Fe1 Ni1 Re1 (space group P3m1, trigonal); PBEsol+DMFT (remark: not the ground state); γ 12.786 mJ/(mol K²)
As1 Ba2 Pt6 Sn1 (space group C2/m, monoclinic); DFT (r2SCAN); hull distance 56 meV/atom; cohesive energy (E_coh) 5.16 eV per atom; Fermi-level density of states 0.32 per eV per atom; unrenormalised electronic heat capacity coefficient 7.5 mJ/(mol K²); density 11.83 g cm⁻³; formation energy per atom including spin-orbit coupling -0.682 eV per atom